r²SCAN predicts that the (012) surface of V6O13 (space group Fmmm) (ending in VO over O and VO) has a tensile surface stress averaged over directions of 2.1 N/m.

r2SCAN with HSE06 band edges predicts that a H interstitial defect (Hᵢ) in red ZnP₂ has a transition level above valence band (+1/-1) of 1.49 eV and a transition level below conduction band (+1/-1) of 0.66 eV.

r2SCAN+rVV10 predicts that Pa₂ICl₈ (space group No. 12) has an energy above hull of 96 meV/atom, a cohesive energy of 4.34 eV/atom, a density of 3.75 g/cm³ and a formation energy with spin-orbit coupling of -2.004 eV/atom.

WC gives Pd₄Mg₃Al (space group No. 123) (P4/mmm atomic arrangement with 50% mixed pairs) (remark: doubtful: it includes the strain energy of another functional's geometry) an energy relative to the Im-3m order of -5.077 meV/atom.

HSE06 with spin–orbit coupling predicts that free carriers (electrons) in Mg₃Hf₂TiN₆ (space group No. 12) has a highest power factor over relaxation time (300 K) of 12 ×10¹⁰ W/(m K² s), a highest power factor over relaxation time (600 K) of 33 ×10¹⁰ W/(m K² s) and a highest power factor over relaxation time (900 K) of 55 ×10¹⁰ W/(m K² s).

r²SCAN predicts that akimotoite (MgSiO₃) (space group No. 148) (+3% equibiaxial strain in (11-20)) has a median energy of the optical transitions of 13.82 eV, an energy relative to the unstrained cell of 19.32 meV/atom and a mean in-plane stress, positive in tension of 11.58 GPa.

r²SCAN gives ordered Sr₀.₅Ca₀.₅AuGa (space group No. 164) (ε_[1-100] = -0.75%, uniaxial) a lowest optical phonon at the zone centre (negative if imaginary) of 58.87 cm⁻¹.

r²SCAN gives Sc₆Ga₂Al (space group No. 71) a nearest neighbours (Ga–Ga) of 2.45 Å, a nearest neighbours (Sc–Ga) of 2.66 Å and a nearest neighbours (Sc–Al) of 2.95 Å.

PBEsol+DMFT at 600 K with a fixed double counting, paramagnetic predicts that Mn₂CuAl₃ (space group No. 12) (double counting: fixed, bands: pbesol, kelvin: 600) has a paramagnet's gap by DMFT of 0.0 eV, a paramagnet's largest lasting local moment along one axis by DMFT of 2.33 μB and a largest instantaneous local moment along one axis by DMFT of 2.81 μB.

r2SCAN+rVV10 gives NaBaLaBr₆ (space group No. 163) an energy above hull of 87 meV/atom, a cohesive energy of 4.02 eV/atom and a density of 3.87 g/cm³.

r²SCAN predicts that Pt8Cu2Al (space group C2/m) has an energy of formation of -0.32 eV per atom.

r2SCAN+rVV10 predicts that PtSnSe (space group No. 198) has a density of 10.47 g/cm³, an energy above competing phases of 8 meV/atom and a cohesive energy of 4.74 eV/atom.

r²SCAN predicts that Ti2CoPt (space group P4/mmm) has a net moment of 0.04 μB per atom.

r²SCAN predicts that LaRh₂B₂C (space group No. 139) has a rms displacement along one axis at 298 K (La) of 0.077 Å, a rms displacement along one axis at 298 K (Rh) of 0.066 Å, a rms displacement along one axis at 298 K (B) of 0.080 Å and a rms displacement along one axis at 298 K (C) of 0.078 Å.

HSE06 predicts that Rb₂KMn₃Br₉ (space group No. 166) has a computed least direct gap of 4.55 eV.

r2SCAN+rVV10 predicts that a (111) slab of SrCdSi (space group No. 216) has a surface energy of 0.66 J/m².

r2SCAN+rVV10 shifted to the HSE06 gap predicts that Fr₂AgCl₅ (space group No. 107) has a refractive index at long wavelengths of 2.41, an electronic permittivity of 5.82, a refractive index at 589 nm of 1.06, a birefringence at long wavelengths of 0.657, a birefringence at 589 nm of 0.121 and an onset of direct absorption at 1 per μm of 1.27 eV.

r²SCAN predicts that YbZr2H7 (space group I4mm) has an absorption of a small sphere in water (400 to 700 nm) of 22 μm²/μm³ and an absorption of a small sphere in water (700 to 1350 nm) of 8.3 μm²/μm³.

HSE06 gives an Au-on-Zn antisite (Au_Zn) in ZnAu₂F₈ (space group No. 14) a transition level above valence band (+1/0) of 1.02 eV, a transition level below conduction band (+1/0) of 2.90 eV, a transition level above valence band (0/-1) of 3.67 eV and a transition level below conduction band (0/-1) of 0.25 eV.

r²SCAN gives Zn₃InGaO₆ (space group No. 8) an electron mass (at 2° from the normal to the ab plane) of 0.24 m_e and an electron mass (across that direction) of 0.23 m_e.

Experiment gives AlSb (zincblende, F-43m) a surface electron affinity of 3.65 eV. r2SCAN+rVV10 gives the (11-20) surface of wurtzite AlSb (space group P63mc) (ending in AlSb over AlSb, from the bulk band edges) a surface electron affinity of 3.52 eV.

r2SCAN+U predicts that Cu₆CoO₈Cl (space group No. 225) has an energy of formation of -0.82 eV per atom.

r²SCAN predicts that Sc₂TiS₄ (space group No. 12) has a mean electron mass of 1.60 electron masses.

r2SCAN+DMFT at 600 K with a fixed double counting gives Ti₂FeRh₂Sn₂ (space group No. 160) (double counting: fixed, bands: r2scan, kelvin: 600) a magnetic ions' share of the states at the poorer edge of the gap by DMFT, taken as 0 if there is no gap or a wide band sets it of 0.00 %.